First-principles data

## C34H42N6NiS4 [P-1, No. 2]
DFT (LDA) results
remark: doubtful: the cell isn't fully relaxed
conventional cell volume: 801.3 Å³
number of atoms in the cell: 87
volume per atom: 9.211 Å³